Simulation summary

DFT-r2SCAN run on Hg2ZnO3 (space group Cmc21) finished: unit-cell volume = 368.9 Å³, number of formula units Z = 4
HSE06+D3 run on CoPS3 (space group C2/m) (remark: D3 may have made this false) finished: unit cell volume (20 atoms) = 366.6 Å³, volume per atom = 18.33 Å³
r²SCAN+U run on MoTiSr₂O₆ (space group No. 12) finished: conventional cell volume = 248.2 Å³, number of atoms in the cell = 20
DFT-PBEsol run on ordered Ge₀.₅Si₂.₅C (space group No. 25) finished: unit cell volume (8 atoms) = 118.0 Å³
RPBE run on EuRu4Sb12 (space group Im-3) finished: cell volume V = 847.3 Å³, number of formula units Z = 2, volume per atom = 24.92 Å³
DFT-r2SCAN run on MnLi₃C (space group No. 156) finished: cell volume (Z = 1) = 76.00 Å³
DFT-r2SCAN run on BeZn3Se2Te2 (space group Pmm2) finished: unit cell volume (Z = 1) = 192.7 Å³
r²SCANh run on Cr₂LaKO₈ (space group No. 14) finished: unit cell volume = 715.7 Å³, number of formula units Z = 4